DFT results

formula  symmetry  case  functional  result
tetragonal CaSn4Te5  I4/mmm  -  r²SCAN+rVV10  maximum directional lattice thermal conductivity at 300 K from the Boltzmann transport equation with r2SCAN 1.84 W/(m·K)
rhombohedral Na2LiTaNb2O6  R3m  temperature: 300  r²SCAN  maximum directional lattice thermal conductivity at 300 K from the Boltzmann transport equation with r2SCAN 27.85 W/(m·K); lattice contribution to the thermal conductivity at 300 K (directional average, single isotope per element, r2SCAN + BTE) 19.37 W/(m·K); r2SCAN BTE 4ph share of heat-carrying phonon scattering at T = 300 K 16.5 %; mean free path above which phonons carry half of the heat at 300 K (Boltzmann transport, r²SCAN) 37.6 nm; a-axis lattice thermal conductivity at 300 K (r2SCAN, phonon BTE) 27.85 W/(m·K); lattice thermal cond. κ_latt ∥ b (T = 300 K, r2SCAN, Boltzmann eq.) 27.85 W/(m·K)
orthorhombic Cu2CdSiSeS3  Pmn21  temperature: 300  r²SCAN  maximum directional lattice thermal conductivity at 300 K from the Boltzmann transport equation with r2SCAN 3.83 W/(m·K); lattice contribution to the thermal conductivity at 300 K (directional average, single isotope per element, r2SCAN + BTE) 3.56 W/(m·K); r2SCAN BTE 4ph share of heat-carrying phonon scattering at T = 300 K 15.5 %; mean free path above which phonons carry half of the heat at 300 K (Boltzmann transport, r²SCAN) 123.5 nm; a-axis lattice thermal conductivity at 300 K (r2SCAN, phonon BTE) 3.81 W/(m·K); lattice thermal cond. κ_latt ∥ b (T = 300 K, r2SCAN, Boltzmann eq.) 2.90 W/(m·K)
monoclinic Ga7BN8  Cm  -  r²SCAN  maximum directional lattice thermal conductivity at 300 K from the Boltzmann transport equation with r2SCAN 52.93 W/(m·K)
rhombohedral Rb4Cd7In3Sb13  R3m  temperature: 300  r²SCAN+rVV10  maximum directional lattice thermal conductivity at 300 K from the Boltzmann transport equation with r2SCAN 0.86 W/(m·K); lattice contribution to the thermal conductivity at 300 K (directional average, single isotope per element, r2SCAN + BTE) 0.83 W/(m·K); r2SCAN BTE 4ph share of heat-carrying phonon scattering at T = 300 K 22.3 %; mean free path above which phonons carry half of the heat at 300 K (Boltzmann transport, r²SCAN) 41.5 nm; a-axis lattice thermal conductivity at 300 K (r2SCAN, phonon BTE) 0.82 W/(m·K); lattice thermal cond. κ_latt ∥ b (T = 300 K, r2SCAN, Boltzmann eq.) 0.82 W/(m·K)
NaBaSbS3  P21/c  -  r²SCAN  maximum directional lattice thermal conductivity at 300 K from the Boltzmann transport equation with r2SCAN 1.16 W/(m·K)
monoclinic PoSe2  C2/m  -  r²SCAN+rVV10  maximum directional lattice thermal conductivity at 300 K from the Boltzmann transport equation with r2SCAN 3.65 W/(m·K)
orthorhombic Mg2CdTeSe2  Cmc21  -  r²SCAN  maximum directional lattice thermal conductivity at 300 K from the Boltzmann transport equation with r2SCAN 5.58 W/(m·K)